First-principles data

crystal & space group & theory & result \\
\hline
Th$_{2}$Ir$_{5}$B$_{4}$ & No. 69 & DFT-r2SCAN & conventional cell volume (44 atoms) 631.0 Å³ \\
Nb$_{4}$P$_{3}$N & No. 194 & r2SCAN+rVV10 & unit cell volume 1165 Å³; number of atoms in the cell 80 \\
ZrOSe & No. 216 & WC & volume of the unit cell 208.5 Å³; number of atoms in the cell 12 \\
Ag$_{3}$Pt & No. 221 & DFT-r2SCAN & conventional cell volume 66.68 Å³; number of atoms in the cell 4; volume per atom 16.67 Å³ \\
ordered W$_{0.5}$Mo$_{0.5}$N & No. 156 & r2SCAN+rVV10 & volume of the conventional unit cell 46.48 Å³; number of atoms in the cell 4; volume per atom 11.62 Å³ \\
Cs$_{2}$MgH$_{4}$ & No. 139 & DFT-PBEsol & cell volume 262.1 Å³; number of formula units Z 2; volume per atom 18.72 Å³ \\
Si3Ge2Sn & I-4m2 & DFT-r2SCAN & unit cell volume (12 atoms) 277.3 Å³; volume per atom 23.11 Å³ \\
TlF & No. 57 & r2SCAN+rVV10 & unit cell volume 163.1 Å³; number of atoms in the cell 8; volume per atom 20.39 Å³ \\